First-principles data

Task: estimate the DFT (r2SCAN) result for the calcium silver phosphide CaAg4P2 [Cmmm, #65] (biaxially strained by -1.6% in the (001) plane).
Answer: lowest optical phonon frequency at Γ (imaginary shown as negative) 73.34 cm^-1

Task: estimate the hybrid DFT (HSE06) result for Cd3Mg2SeTe4 [R3m, #160] (biaxially strained by +0.8% in the (10-10) plane).
Answer: lowest optical phonon frequency at Γ (imaginary shown as negative) 23.15 cm^-1

Task: estimate the DFT-PBEsol result for NbAsP [C2/m, #12].
Answer: lowest optical phonon frequency at Γ (imaginary shown as negative) 141.2 cm^-1

Task: estimate the PET-OMat-S (machine-learned potential) result for the yttrium scandium gold germanide YScAu2Ge2 [P3m1, #156] (biaxially strained by +0.8% in the (0001) plane).
Answer: lowest optical phonon frequency at Γ (imaginary shown as negative) 61.80 cm^-1

Q: What does BEEF-vdW give for La3Ni2Au [P4/mmm]?
A: The lowest optical phonon frequency at Γ (imaginary shown as negative) is 50.87 cm^-1.

Q: What does DFT-PBEsol give for C49 TiSi2 [Cmcm, #63] (biaxially strained by +1% in the (100) plane)?
A: The lowest optical phonon frequency at Γ (imaginary shown as negative) is 196.8 cm^-1.

Q: What does PET-OMAD-S (machine-learned potential) give for TaAuAgLiTe4 [P222, #16]?
A: The lowest optical phonon frequency at Γ (imaginary shown as negative) is 31.46 cm^-1.

Task: estimate the PET-OMAD-S (machine-learned potential) result for the strontium iridium gallium silicide Sr2Ir2GaSi [P4mm, #99].
Answer: lowest optical phonon frequency at Γ (imaginary shown as negative) 96.85 cm^-1

Task: estimate the DFT (r2SCAN) result for RhGeO4 [Cmmm] (+1% uniaxial strain along [010]).
Answer: lowest optical phonon frequency at Γ (imaginary shown as negative) 139.2 cm^-1

Task: estimate the MACE-MPA-0 (machine-learned potential) result for L10 VIr [P4/mmm] (+0.5% biaxial strain in the (100) plane).
Answer: lowest optical phonon frequency at Γ (imaginary shown as negative) 97.33 cm^-1

Task: estimate the DFT (r2SCAN) result for the iridium indium boride Ir2In2B [Immm, #71] (external pressure of 1.5 GPa).
Answer: lowest optical phonon frequency at Γ (imaginary shown as negative) 80.13 cm^-1

Q: What does hybrid DFT (HSE06) give for BaNi2Ti2O7 [I4/mmm] (remark: not the ground state)?
A: The lowest optical phonon frequency at Γ (imaginary shown as negative) is -275.1 cm^-1.